Calculated properties

formula; space group; system; functional; remark; result
Al5 Mo1 Rh2; Cm; -; r2SCAN; -; atomic volume 14 A^3/atom
Ge1 Sc5 Te4; I4/m; -; r²SCAN+rVV10; -; atomic volume 24 A^3/atom
Cd0.8125Mg0.1875S0.9375Te0.0625–InP heterointerface, pseudomorphic on InP(110); -; -; HSE06 + spin-orbit coupling; this method failed a lab check: barrier for electrons; ΔE_c (InP relative to Cd0.8125Mg0.1875S0.9375Te0.0625) 0.033 eV
amorphous Hf58Al21Sc13Ta8 oxide; -; -; r²SCAN+rVV10; a learned potential made the glass; "mass density (ρ) 7.743 g/cm^3; Young's modulus of elasticity 151.839 GPa; cation coordination number (mean) 6.005; mean bond length 2.049 angstrom; energy of formation ΔE_f -3.579 eV per atom"
Ho3 Sn1 Te2; Immm; -; r2SCAN; -; "hyperbolic window width ΔE 0.00 eV; CIE 1976 a,b chroma 1; CIELAB L* 67; color coordinate a* 0.00; b* 1; minimum plasma energy over polarizations 3.77 eV"
ZrSnTe; P4/nmm; holes; r²SCAN + spin-orbit coupling; The undoped crystal's own electrons and holes change the coefficient by 10 μV/K or more up to 10²⁰ per cm³ at 300 K, up to 10²¹ at 600 K and up to 10²¹ at 900 K, and the second set's often at heavier doping and lower temperature too. Those values hang on the overlap, and on giving electrons and holes the same relaxation time. r2SCAN can close a real gap. HSE06 gives these bands no gap; "Seebeck coefficient at room temperature and a carrier concentration of 1e+20 cm⁻³ 25 uV/K; Seebeck coefficient at room temperature and a carrier concentration of 1e+21 cm⁻³ 37 uV/K"
As4 Si1 Sn1 Zn2; I-42m; negative charge carriers (e⁻); r²SCAN + spin-orbit coupling; The undoped crystal's own electrons and holes change the coefficient by 10 μV/K or more up to 10¹⁸ per cm³ at 600 K and up to 10¹⁹ at 900 K, and the second set's often at heavier doping and lower temperature too. Those values hang on the gap, and on giving electrons and holes the same relaxation time. r2SCAN usually makes a gap too narrow. HSE06 gives these bands a gap of 0.69 eV; "peak relaxation-time-normalized power factor at 600 K with S at least 100 μV K⁻¹ in absolute value 13 ×10¹⁰ W/(m K² s); peak relaxation-time-normalized power factor at 900 K with S at least 100 μV K⁻¹ in absolute value 29 ×10¹⁰ W/(m K² s)"
Ag9 Bi1 In2; P4/mmm; -; r2SCAN; -; D(E_F) 0.28 per eV per atom